According to r2SCAN with HSE06 band edges, Li substituting for Ca in orthorhombic C1 Ca4 N4 (Pnma, #62) (Wyckoff 4c, x = 0.11, y = 0.25, z = 0.17, in the chemical potential limit that most favors the defect) has a charge-state +3 formation energy (E_F at the VB maximum) of -0.12 eV, a charge-state +2 formation energy (E_F at the VB maximum) of 0.56 eV, a charge-state +1 formation energy (E_F at the VB maximum) of 1.80 eV, a charge-state 0 formation energy (E_F at the VB maximum) of 1.41 eV and a charge-state -1 formation energy (E_F at the VB maximum) of 2.23 eV.